DFT results

## cubic Sc4O (Pm-3m)
DFT (r2SCAN) results
DOS(E_F): 0.60 per eV per atom